Calculated properties

formula	space group	system	theory	remark	result
Sr2Pd4InAs3	P-4m2	-	DFT-r2SCAN	-	In quadrupolar coupling constant C_Q (absolute value) 198 MHz; highest In NQR frequency 32.9 MHz
Ga5 La1 Pd1	No. 123	-	DFT-r2SCAN	-	lightness in the CIE L*a*b* color space 86; CIE 1976 a* coordinate 0.00; yellowness (b*) 3; CIELAB chroma 3
Y1 Zn17 Zr1	No. 160	-	DFT-r2SCAN	-	ħω_p 3.94 eV; √⟨v_F²⟩ 6.86 ×10⁵ m/s; product of electrical resistivity ρ and carrier mean free path λ 22.7 ×10⁻¹⁶ Ω m²; smallest intraband plasma frequency 3.87 eV; ħω_p (max) 4.07 eV; ρ_0λ along the best axis 22.4 ×10⁻¹⁶ Ω m²
As1 Cl1 Se1	No. 156	-	HLE16	-	mean high-frequency relative permittivity 8.469; long-wavelength refractive index n_∞ averaged over polarisation directions 2.910
I41/amd ZrSiO4(110) on P-31m BaSb2O6(11-20)	-	-	r2SCAN+rVV10 with HSE06 band edges	-	valence band offset of ZrSiO4 with respect to BaSb2O6 -0.301 eV; conduction band offset of ZrSiO4 with respect to BaSb2O6 1.32 eV
Al2 Mg1 Si2	No. 164	-	DFT-r2SCAN	may be too low, without LO-TO splitting	high-frequency edge of the phonon DOS 408 cm⁻¹
amorphous Si52Y28B20 oxynitride with 48% N	-	-	r2SCAN+rVV10	a learned potential made the glass	ε_∞ 3.52; zero-frequency dielectric constant 10.4
Na2LiP3O9·4H2O	No. 2	-	DFT-r2SCAN	-	electric field gradient V_zz at Li -0.043 ×10²¹ V/m²; Li-site field-gradient asymmetry parameter 0.66; Li quadrupolar coupling constant C_Q (absolute value) 0.041 MHz; highest Li NQR frequency 0.022 MHz
AlTaO4 (aluminum tantalate)	No. 12	W(Ta)	DD-RSH-CAM	-	(+/0) charge transition level above the VBM 4.53 eV; (+/0) charge transition level below the CBM 2.93 eV
Ag4 Ba1 Sb4 Sr3	No. 12	-	PET-OMat-S (machine-learned potential)	-	lowest zone-centre optic mode frequency (negative when imaginary) 29.41 cm⁻¹
Si15 Sn1	No. 156	V(Si)× (site 5 of 15), 64-atom cell, Si-rich growth conditions	DFT-r2SCAN	doubtful: the cell, or its vacuum, may be too small for this result	energy of formation 2.92 eV
Ca1 O5 Ti2	No. 59	absolute temperature 600 K	DFT-r2SCAN	-	median MFP of heat-carrying phonons 4.0 nm; median velocity of the phonons responsible for heat conduction 3.1 km s⁻¹; median τ_ph (heat carriers) 1.4 ps
SrAl2O4 (strontium aluminate)	No. 4	V(O), 2a (0.34, 0.5, 0.33), allowed μ_i giving the lowest defect ΔH_f	r2SCAN with HSE06 band edges	further charges may be stable	defect formation energy ΔH_D,q (q = +1, E_F = E_V) -2.04 eV
Rh2Bi3	P63/mmc	-	DFT-r2SCAN	-	theoretical band gap in the presence of spin-orbit coupling 0.00 eV
Tb2O2S (terbium oxysulfide)	No. 164	electron carriers	DFT-HSE06	-	maximum PF/τ at 300 K 6.5 ×10¹⁰ W/(m K² s); maximum PF/τ at 600 K 20 ×10¹⁰ W/(m K² s); maximum PF/τ at 900 K 40 ×10¹⁰ W/(m K² s)
LiTiSi2O6 clinopyroxene	No. 15	-	r2SCAN+U	-	slope of E_g versus pressure -20.4 meV/GPa; theoretical derivative of the band gap with respect to ln V 2.45 eV; theoretical hydrostatic deformation potential of the lowest direct gap (dE/d ln V) 2.58 eV; relative change in magnetic moment per unit volumetric strain, (dM/M)/(dV/V) 0.09; inverse volume compressibility 120 GPa
Co1 Ga1 O4 Rh1	No. 91	absolute temperature 600 K	r2SCAN+U	-	phonon frequency at 50% of cumulative κ_lat (grain size 100 nm) 86 cm⁻¹; phonon frequency at 90% of cumulative κ_lat (grain size 100 nm) 174 cm⁻¹
Cd4Zn3SeS6	C2	far pair	rev-vdW-DF2	doubtful: it includes the strain energy of another functional's geometry	pair interaction energy (negative = attractive) 0.002 eV
C20H26N4	No. 2	-	r2SCAN+rVV10 shifted to the HSE06 gap	-	n(589 nm) at 54° from the a axis 1.65; index of refraction at 589 nm along a principal axis tilted 20° from b 1.74; n(589 nm) at 41° from the a axis 1.86
Br3 Cl1 Rb2 Sn1	No. 71	-	DFT-HSE06	-	theoretical band-gap energy 1.58 eV
CsKAuSb	P21/m	-	DFT-HSE06	-	theoretical minimum direct band gap 1.30 eV; theoretical band gap in the presence of spin-orbit coupling 1.12 eV; theoretical direct gap E_g,dir with spin-orbit coupling included 1.23 eV
C1 S5 Y5	No. 12	-	DFT-r2SCAN	-	intensity reflection coefficient at 450 nm 18 %; intensity reflection coefficient at 550 nm 22 %; intensity reflection coefficient at 633 nm 21 %; intensity reflection coefficient at 650 nm 20 %
Al1 Ga3 N2 P2	No. 156	-	DFT-PBEsol	-	C33 255.7 GPa; C44 49.92 GPa; isotropic Poisson ratio (VRH) 0.292; empirically estimated Vickers hardness 8.112 GPa; isotropic aggregate V_P 6.461 km s⁻¹; polycrystalline shear wave velocity 3.504 km s⁻¹
Cs2Ag(CO3)2	C2/m	-	DFT-HSE06	-	largest magnitude of the magnetisation integrated over one Ag-centred atomic sphere 0.43 Bohr magnetons